{"compound": "AgBiSBr2", "space_group": "Cmcm, No. 63", "method": "r2SCAN+rVV10", "energy above the ground-state hull [meV atom⁻¹]": 0.0, "cohesive energy [eV per atom]": 2.92, "ρ [g/cm3]": 6.54, "formation energy with SOC [eV per atom]": -0.506}
{"compound": "C20H26N4O6S2", "space_group": "P-1, No. 2", "method": "r2SCAN+rVV10", "average QTAIM atomic volume of C [Å3]": 9.9, "average QTAIM atomic volume of H [Å3]": 5.6, "average QTAIM atomic volume of O [Å3]": 17.6, "average QTAIM atomic volume of N [Å3]": 12.6, "average QTAIM atomic volume of S [Å3]": 17.0}
{"compound": "SrAu6In4", "space_group": "P-6, No. 174", "method": "DFT (r2SCAN)", "average partial charge on strontium by Bader partitioning [e]": 1.48, "average partial charge on gold by Bader partitioning [e]": -0.68, "average partial charge on indium by Bader partitioning [e]": 0.66}
{"compound": "In7Sn3", "space_group": "C2/m, No. 12", "method": "DFT (r2SCAN)", "number of electrons in occupied 5s states per In atom": 1.3, "occupied In 5s band center relative to the Fermi level [eV]": -4.67, "number of electrons in occupied 5p states per In atom": 1.7, "occupied In 5p band center relative to the Fermi level [eV]": -3.54, "number of electrons in occupied 5s states per Sn atom": 1.5, "occupied Sn 5s band center relative to the Fermi level [eV]": -6.84}